DFT results

V2Br3Cl (space group C2/m); r2SCAN+U+rVV10; electron effective mass along the b axis 1.4 mₑ; electron effective mass along c 2.6 mₑ
NaErO2 (space group C2/c), at 300 K; r²SCAN; cubic anharmonic force as a percentage of the harmonic force at classical thermal displacements 16; percentage contribution of four-phonon processes to the scattering of heat-carrying phonons 12; 100 × κC/(κP + κC) 7
SrCaBi2O6 (space group R3), -0.75% biaxial strain in the (10-10) plane; rev-vdW-DF2; energy relative to the unstrained structure 0.732 meV atom⁻¹; avg. in-plane stress (+ = tension) -0.985 GPa
Tl2ThAs2O6 (space group C2/m); r2SCAN+rVV10; E_hull 68 meV atom⁻¹; atomization energy per atom 5.06 eV atom⁻¹; theoretical density 6.86 g/cm^3; heat of formation with spin-orbit effects included -1.912 eV atom⁻¹
In4Pd4BiSb3 (space group P-43m); r²SCAN; lowest optical phonon frequency at Γ (imaginary shown as negative) 57.19 cm^-1
Cu2SiTe3 (space group Cm); r²SCAN; calculated bandgap 0.00 eV
Sc2Ti2SiGe (space group Imma); vdW-DF3-opt2; cell volume per atom 18.0 A^3/atom
Rb2SrThS4 (space group P2/m), strontium on the rubidium site, site 1e at 0.5 0.5 0, in the growth that favours it most; r2SCAN+rVV10 with HSE06 band edges (remark: further charges may be stable); formation energy (charge +1, Fermi level at VBM) -2.57 eV; formation energy (charge 0, Fermi level at VBM) 0.37 eV
amorphous PbO-Bi2O3-Al2O3-SiO2 (18.3 mol% Bi2O3, 17.8 mol% SiO2 and 9.1 mol% Al2O3, balance PbO); r2SCAN+rVV10 (remark: a learned potential made the glass); phonon heat capacity Cv(500 K) in the harmonic approximation 0.297 kJ/(kg K); phonon heat capacity Cv(600 K) in the harmonic approximation 0.305 kJ/(kg K)
Pr2CF2 (space group P-3m1); r2SCAN+rVV10; highest principal lattice thermal conductivity (LTC) at 300 K from an r2SCAN phonon BTE calculation 5.93 W m-1 K-1; increase in lattice thermal conductivity on isotopic purification at 300 K (dispersion-corrected r2SCAN) 0.04 %
MnPdAsO6 (space group C2/c); r2SCAN+U; ⟨q_Bader⟩(Mn) 1.92 e; ⟨q_Bader⟩(Pd) 1.55 e; ⟨q_Bader⟩(As) 2.86 e; ⟨q_Bader⟩(O) -1.06 e
LaPd2Pt2Ag (space group Imm2); r²SCAN; lowest optical phonon frequency at Γ (imaginary shown as negative) 61.97 cm^-1
Y6Bi5Te7 (space group Pccm); r2SCAN+rVV10; magnetic moment 0.00 Bohr magnetons per atom
SrRh3Si2 (space group Imma); r²SCAN; bulk elastic modulus 157 GPa
rutile-type cobaltous fluoride; vdW-DF-cx; magnetic moment 1.00 Bohr magnetons per atom
Sr6SeS5 (space group C2/m), nitrogen dopant on a selenium site, in the growth that favours it most; r2SCAN+rVV10 with HSE06 band edges; defect formation energy at mid-gap 1.43 eV
Pt3In (space group P63/mmc); r²SCAN; ⟨q_Bader⟩(Pt) -0.38 e; ⟨q_Bader⟩(In) 1.13 e
Zr2MnGe2 (space group P4/mbm); r²SCAN; magnitude of e²qQ/h at the Mn site 8.99 MHz; position of the highest-frequency peak in the manganese NQR spectrum 2.70 MHz; principal component of the electric field gradient at the germanium site -7.45 ×10²¹ V/m²; (Vxx − Vyy)/Vzz at the Ge site 0.94; magnitude of e²qQ/h at the Ge site 35.3 MHz; position of the highest-frequency peak in the germanium NQR spectrum 5.44 MHz
Ti2S3Te (space group P3m1); rVV10; stiffness matrix element C33 44.21 GPa; stiffness matrix element C44 4.81 GPa; Poisson's ratio (Hill) 0.308
RbGdHgS3 (space group Cmcm); r2SCAN+rVV10; E_hull 24 meV atom⁻¹; atomization energy per atom 4.00 eV atom⁻¹; theoretical density 5.55 g/cm^3; heat of formation with spin-orbit effects included -1.491 eV atom⁻¹
Zr4NiGa (space group P4/mcc); LDA (remark: doubtful: it includes the strain energy of another functional's geometry); enthalpy of formation -0.38 eV atom⁻¹
Rb2KVH6 (space group Fm-3m); r²SCAN; enthalpy of formation -0.25 eV atom⁻¹
HoPdGe (space group Imm2); r²SCAN; density of electronic states at εF 0.36 per eV per atom
post-perovskite calcium ruthenium trioxide; r²SCAN; average on-site force constant of Ca 130 N/m; average on-site force constant of Ru 456 N/m; average on-site force constant of O 195 N/m